Computed values

Within HSE06 hybrid DFT, Al3Ga2B3O12 (P21/c) is found to have a calculated E_gap of 6.51 eV.